DFT results

r²SCAN+rVV10 run on A7 phosphorus, at 600 K finished: median speed (heat carriers along the worst direction) = 2.3 km/s, median lifetime (heat carriers along the worst direction) = 4.3 ps
GGA-PBEsol run on Pd3Fe7 (C2/m) finished: volume = 12.5 Å³/atom
r²SCAN+rVV10 run on La2USe5 (Pnma, orthorhombic) finished: mean Bader basin volume (La) = 21.4 Å³, mean Bader basin volume (U) = 20.2 Å³, mean Bader basin volume (Se) = 29.5 Å³
r²SCAN run on Bi6TaO12 (R-3, rhombohedral) finished: ratio of the second-greatest to the greatest of the three principal plasma energies = 1, share of sunlight that a flat surface absorbs = 82 %, transmittance of daylight through a film 10 nm thick = 88 %, plasmonic quality −ε1/ε2 at 633 nm = 0.00, reflectance at 633 nm = 15 %, contrast of the reflectance between polarisations at 633 nm = 1 points
r²SCAN+rVV10 run on Ta4CN (P312, trigonal) finished: theoretical band gap = 0.00 eV
r²SCAN run on Mg7In2 (P-31m, trigonal) finished: bulk modulus = 43 GPa
HSE run on strontium selenite (SrSeO3) (P21/m, monoclinic), La_Sr defect finished: transition level above valence band (+1/-1) = 3.68 eV, transition level below conduction band (+1/-1) = 1.47 eV
r²SCAN run on Cr5Co6Ru (Cmmm, orthorhombic) finished: states at the Fermi level = 0.56 per eV per atom
r²SCAN+rVV10 with HSE06 band edges run on BeCdSn2As4 (I-4, tetragonal), Vac_As defect (remark: further charges may be stable) finished: emission width at 300 K (electron capture at charge 0) = 0.23 eV
r²SCAN+U run on SrMnO2I (Cmcm, orthorhombic), at 600 K finished: cubic forces at classical thermal displacements percent of harmonic = 23, four phonon percent of heat carrying phonons scattering = 18, tunnelling percent of conductivity = 11
r²SCAN+rVV10 run on Ag3Sn(100)/MgAu(111) interface finished: work of separation = 1.76 J/m², shortest distance across = 2.64 Å, contact potential = 0.15 eV
r²SCAN+rVV10 run on ScInGeBr6 (P312, trigonal) finished: mean Bader charge (Sc) = 1.91 e, mean Bader charge (In) = 0.79 e, mean Bader charge (Ge) = 1.03 e, mean Bader charge (Br) = -0.62 e
r²SCAN run on Y3Mg2Ir2PtZn (Amm2, orthorhombic) finished: volume = 20.1 Å³/atom
r²SCAN + SOC run on AgRhF4 (P21/c), holes (remark: The undoped crystal's own electrons and holes change the coefficient by 10 μV/K or more up to 10¹⁸ per cm³ at 600 K and up to 10¹⁹ at 900 K, and the second set's often at heavier doping and lower temperature too. Those values hang on the gap, and on giving electrons and holes the same relaxation time. r2SCAN usually makes a gap too narrow. HSE06 gives these bands a gap of 2.27 eV) finished: Seebeck coefficient at 300 K (doping 1e+18 per cm³) = 630 μV/K, Seebeck coefficient at 300 K (doping 1e+19 per cm³) = 432 μV/K, Seebeck coefficient at 300 K (doping 1e+20 per cm³) = 239 μV/K, Seebeck coefficient at 300 K (doping 1e+21 per cm³) = 84 μV/K
GGA-PBEsol run on PdCu3 (P63/mmc, hexagonal) finished: energy of formation = -0.09 eV/atom
r²SCAN+U run on fluorite plutonium dioxide finished: net moment = 0.00 μB/atom
r²SCAN run on KBa3Ta4O12 (Im-3m), (310) surface finished: surface energy = 1.28 J/m2
TASK run on IrCoAl2 (P4/mmm), on the lattice of IrCoGa2 finished: theoretical band gap = 0.00 eV
GGA-PBEsol run on magnesium germanium arsenide (MgGeAs2) (P-4m2, tetragonal) finished: theoretical band gap = 0.00 eV
r²SCAN run on ScMgPdAg (F-43m, cubic) finished: energy of formation = -0.53 eV/atom
r²SCAN run on anatase titanium dioxide, Vac_Ti-mediated Hf_Ti diffusion, net charge -4 (remark: The r2SCAN search in 216 sites also met a path whose top is at only about 2.3 eV; this method missed its lab check) finished: migration barrier (within the (1 0 -1) plane) = 2.70 eV
r²SCAN+rVV10 run on C15H16ClCuN3O2 (P-1, triclinic) finished: other spins edge below the valence band top = 0.20 eV, other spins edge above the conduction band bottom = 0.28 eV
r²SCAN run on MnFe3N4 (I-42m, tetragonal) finished: bulk modulus = 159 GPa
r²SCAN+rVV10 run on platinum disulfide (PtS2) (R-3m, rhombohedral), at 300 K finished: median speed (heat carriers along the worst direction) = 0.87 km/s, median lifetime (heat carriers along the worst direction) = 66 ps